Q: What does PBE give for GaAlO3 [I4/mcm]?
A: The cell volume V (20 atoms) is 195.2 Å³ and the volume per atom is 9.760 Å³.

Task: estimate the r2SCAN result for CaZnHf2N4 [Cm].
Answer: cell volume V (32 atoms) 398.7 Å³

Task: estimate the r2SCAN result for Ca2LaAgCu2O6 [P4/mmm].
Answer: cell volume V (12 atoms) 155.3 Å³

Q: What does r2SCAN+D3(BJ)-ATM give for Cu3ScAl2Se6 [C2]?
A: The cell volume V (24 atoms) is 532.8 Å³.

Q: What does r2SCAN give for Mn12Fe17 [Fmm2]?
A: The cell volume V is 1478 Å³ and the number of atoms in the cell is 116.

Q: What does r2SCAN give for HfBe2 [P6_3/mmc]?
A: The cell volume V is 78.30 Å³, the number of formula units Z is 2 and the volume per atom is 13.05 Å³.

Task: estimate the r2SCAN+rVV10 result for CsLuO2 [P4/nmm].
Answer: cell volume V 163.4 Å³ and number of atoms in the cell 8

Q: What does r2SCAN give for SrRh2Ge2 [I4/mmm]?
A: The cell volume V is 191.0 Å³, the number of atoms in the cell is 10 and the volume per atom is 19.10 Å³.

Task: estimate the r2SCAN result for Ca3HgTl [Pmc21].
Answer: cell volume V (Z = 2) 309.6 Å³

Task: estimate the r2SCAN+rVV10 result for Tl4GeSiS6 [P1].
Answer: cell volume V 313.3 Å³, number of formula units Z 1 and volume per atom 26.11 Å³

Q: What does PBEsol give for Fe4Co [C2/m] (remark: doubtful)?
A: The cell volume V (10 atoms) is 99.83 Å³ and the volume per atom is 9.983 Å³.

Q: What does PBEsol give for MgLaScO4 [Aem2]?
A: The cell volume V (Z = 4) is 349.4 Å³ and the volume per atom is 12.48 Å³.